DFT results

Q: What does DFT-PBEsol give for Pt1 W1 [P4/mmm]?
A: The unit-cell volume is 30.17 Å³, the number of atoms in the cell is 2 and the volume per atom is 15.08 Å³.

Task: estimate the PET-OMAD-S (machine-learned potential) result for C1 Si3 [P3].
Answer: unit-cell volume 174.7 Å³ and number of atoms in the cell 12

Q: What does DFT-PBEsol give for Hf2TiRu3Fe3Ge3 [Imm2]?
A: The unit-cell volume (24 atoms) is 325.0 Å³.

Q: What does LAK give for cubic CsPbF3 [Pm-3m]?
A: The unit-cell volume is 114.7 Å³ and the number of atoms in the cell is 5.

Q: What does MACE-MPA-0 (machine-learned potential) give for Ba1 O6 Sr1 Ti2 [Pm]?
A: The unit-cell volume is 128.9 Å³ and the number of atoms in the cell is 10.

Task: estimate the rev-vdW-DF2 result for TaMoS2Se2 [P-6m2].
Answer: unit-cell volume (Z = 1) 119.2 Å³

Q: What does PET-MAD-S 1.6 (machine-learned potential) give for Cs4 Na4 Po3 Te1 [I4mm]?
A: The unit-cell volume (Z = 2) is 1005 Å³.

Task: estimate the PET-MAD-S 1.6 (machine-learned potential) result for NaBe4As3 [R-3m].
Answer: unit-cell volume (hexagonal axes) 378.2 Å³ and number of formula units Z 3

Task: estimate the DFT-PBEsol result for O6 Sn1 Sr2 Ti1 [P4/mmm].
Answer: unit-cell volume 129.2 Å³, number of formula units Z 1 and volume per atom 12.92 Å³

Q: What does DFT-r2SCAN give for Hf1 Mg1 Pt1 Zn1 [P4̄2m]?
A: The unit-cell volume is 271.8 Å³ and the number of formula units Z is 4.

Task: estimate the DFT-r2SCAN result for MoAl [P4/mmm].
Answer: unit-cell volume 30.38 Å³ and number of formula units Z 1

Task: estimate the DFT-PBEsol result for Mn3CdO4 [R-3m].
Answer: unit-cell volume (hexagonal axes) 268.6 Å³ and number of formula units Z 3

Q: What does PET-MAD-S 1.6 (machine-learned potential) give for Al6 Pd5 [C2/m]?
A: The unit-cell volume is 329.2 Å³ and the number of formula units Z is 2.

Q: What does r2SCAN+rVV10 give for Li2Pb2Te3 [R-3m]?
A: The unit-cell volume (hexagonal axes, Z = 3) is 620.1 Å³.

Q: What does r2SCAN+U give for Mn3SiO5 [C2/m]?
A: The unit-cell volume (36 atoms) is 494.3 Å³ and the volume per atom is 13.73 Å³.

Q: What does rVV10 give for Mo1 Te4 W1 [Pmm2]?
A: The unit-cell volume is 173.3 Å³ and the number of formula units Z is 1.

Task: estimate the PET-OMat-S (machine-learned potential) result for Pb3 Sr4 [I4̄3d].
Answer: unit-cell volume (Z = 4) 1075 Å³

Q: What does DFT-r2SCAN give for MgNiSnO4 [Imma]?
A: The unit-cell volume is 319.8 Å³, the number of atoms in the cell is 28 and the volume per atom is 11.42 Å³.

Task: estimate the DFT-r2SCAN result for Ge2 Ta1 V1 [Cmcm].
Answer: unit-cell volume 501.1 Å³ and number of formula units Z 8

Task: estimate the DFT-r2SCAN result for Ni1 Pt1 Zn2 [P4/mmm].
Answer: unit-cell volume (4 atoms) 51.52 Å³

Q: What does r2SCAN+SOC give for Ge2 Mo5 Ti1 [P4̄m2]?
A: The unit-cell volume is 120.2 Å³ and the number of atoms in the cell is 8.

Task: estimate the DFT (LDA) result for Br1 N1 Ti1 [R3̄m].
Answer: unit-cell volume (hexagonal axes) 278.0 Å³, number of atoms in the cell 18 and volume per atom 15.44 Å³

Task: estimate the DFT-HSE06 result for P1 W3 [Pm3̄n].
Answer: unit-cell volume 116.3 Å³ and number of atoms in the cell 8

Q: What does r2SCAN+rVV10 give for As1 Pd1 Se1 [Pbcn]?
A: The unit-cell volume is 508.6 Å³ and the number of formula units Z is 8.

Q: What does DFT-HSE06 give for Sc2SiTe [R3m]?
A: The unit-cell volume (hexagonal axes) is 278.4 Å³ and the number of formula units Z is 3.

Task: estimate the SevenNet-0 (machine-learned potential) result for Mg2 Ni3 P1 [R3̄m].
Answer: unit-cell volume (hexagonal axes) 232.5 Å³ and number of atoms in the cell 18

Q: What does r2SCAN+D3(BJ) give for C1 Ti3 Zn1 [R3̄m]?
A: The unit-cell volume (hexagonal axes, Z = 3) is 210.7 Å³.

Task: estimate the PET-OMat-S (machine-learned potential) result for PtCo3Al4 [P4/mmm].
Answer: unit-cell volume 99.09 Å³ and number of atoms in the cell 8

Q: What does DFT-PBE give for trigonal Se [P3221] (remark: doubtful)?
A: The unit-cell volume is 86.82 Å³, the number of atoms in the cell is 3 and the volume per atom is 28.94 Å³.

Q: What does DFT-HSE06 give for La1 N3 W1 [Pmc2₁]?
A: The unit-cell volume is 129.4 Å³ and the number of formula units Z is 2.

Task: estimate the DFT-r2SCAN result for Al1 In1 Sc2 [I4/mmm].
Answer: unit-cell volume 166.3 Å³ and number of atoms in the cell 8

Q: What does optB88-vdW give for Ge1 Pd1 [P2₁3]?
A: The unit-cell volume (8 atoms) is 134.8 Å³ and the volume per atom is 16.86 Å³.